First-principles data

r2SCAN+rVV10 gives AgFO$_{2}$ (space group P2$_{1}$, no. 4) a C44 of 19.4 GPa, a C55 of 11.7 GPa, a C66 of 12.6 GPa, a C15 of -6.3 GPa, a C25 of 0.0 GPa and a C35 of -2.2 GPa. r²SCAN gives PtGe$_{4}$ (platinum germanide) (space group Ccce, no. 68) a C44 of 52.5 GPa, a C55 of 78.0 GPa and a C66 of 63.8 GPa. r²SCAN gives VNi$_{2}$B$_{4}$ (vanadium nickel boride) (space group Immm, no. 71) a C44 of 143 GPa, a C55 of 139 GPa and a C66 of 150 GPa. r²SCAN predicts that Ag$_{2}$AsSe$_{4}$Y (space group P2/m, no. 10) has a C46 of -2.2 GPa. r²SCAN predicts that NbCoAu (space group Cmcm) has a C44 of 73.4 GPa, a C55 of 94.1 GPa and a C66 of 66.1 GPa. r²SCAN gives Ti4BiSb (space group I4mm) a C11 of 122 GPa, a C12 of 68.7 GPa, a C13 of 66.3 GPa, a C33 of 192 GPa, a C44 of 28.5 GPa and a C66 of 93.6 GPa. r2SCAN+rVV10 gives C$_{2}$HAg$_{2}$ClN$_{2}$S$_{2}$ (space group P2$_{1}$/c, no. 14) a C44 of 8.1 GPa, a C55 of 2.5 GPa, a C66 of 5.1 GPa, a C15 of -0.7 GPa, a C25 of -2.9 GPa and a C35 of -1.3 GPa. r2SCAN+rVV10 gives MnIn$_{2}$Zr$_{2}$Se$_{6}$ (manganese indium zirconium selenide) (space group C2/m, no. 12) a C11 of 84.3 GPa, a C12 of 24.3 GPa, a C13 of 19.9 GPa, a C22 of 75.0 GPa, a C23 of 14.1 GPa and a C33 of 57.1 GPa. r2SCAN+rVV10 and r2SCAN predicts that Br$_{3}$NbO (space group P$\bar{4}$2$_{1}$m, no. 113) has a C11 of 20.4 GPa, a C12 of 13.1 GPa, a C13 of 7.4 GPa, a C33 of 83.7 GPa, a C44 of 11.0 GPa and a C66 of 12.2 GPa. r²SCAN predicts that Sr$_{2}$AgGe$_{3}$ (strontium silver germanide) (space group Fmmm, no. 69) has a C11 of 137 GPa, a C12 of 18.3 GPa, a C13 of 41.1 GPa, a C22 of 82.0 GPa, a C23 of 17.5 GPa and a C33 of 141 GPa. r²SCAN predicts that Ca3NiGe3 (space group C2/m) has a C44 of 41.4 GPa, a C55 of 42.2 GPa, a C66 of 35.8 GPa, a C15 of -6.7 GPa, a C25 of 5.5 GPa and a C35 of -2.6 GPa. r2SCAN+rVV10 predicts that C$_{6}$H$_{12}$Li$_{2}$O$_{12}$S$_{2}$ (space group P$\bar{1}$, no. 2) has a C45 of 3.5 GPa, a C46 of -0.5 GPa and a C56 of -1.7 GPa.